TaScN₂ (P6₃/mmc, hexagonal)
functional: r2SCAN
magnetic moment: 0.00 μB per atom

FeSb₂O₆ (100) surface (P4₂/mnm, tetragonal), 9.4 Å film
functional: PBEsol
magnetic moment: 0.47 μB per atom

GaY₃O₆ (Cmc2₁, orthorhombic)
functional: r2SCAN
magnetic moment: 0.00 μB per atom

Ru₄CaKP₄ (P4/mmm, tetragonal)
functional: r2SCAN
magnetic moment: 0.00 μB per atom